Q: What does r2SCAN meta-GGA give for Ba$_3$Sr$_2$CaO$_6$ (C2/m) (calculated at 300 K)?
A: The upper cut-off frequency enclosing 50% of the integrated spectral thermal conductivity κ(ω) is 55 cm-1 and the upper cut-off frequency enclosing 90% of the integrated spectral thermal conductivity κ(ω) is 245 cm-1.

Task: estimate the r2SCAN meta-GGA result for BaSr2GaO4F (I4/mcm) (at 300 K).
Answer: upper cut-off frequency enclosing 50% of the integrated spectral thermal conductivity κ(ω) 59 cm-1 and upper cut-off frequency enclosing 90% of the integrated spectral thermal conductivity κ(ω) 216 cm-1

Q: What does r2SCAN+rVV10 give for VSe3 (P21/m) (at 600 K)?
A: The upper cut-off frequency enclosing 50% of the integrated spectral thermal conductivity κ(ω) is 41 cm-1 and the upper cut-off frequency enclosing 90% of the integrated spectral thermal conductivity κ(ω) is 109 cm-1.

Q: What does r2SCAN+U give for Ta$_2$VO$_6$ (C2/m) (calculated at 300 K)?
A: The upper cut-off frequency enclosing 50% of the integrated spectral thermal conductivity κ(ω) is 59 cm-1 and the upper cut-off frequency enclosing 90% of the integrated spectral thermal conductivity κ(ω) is 325 cm-1.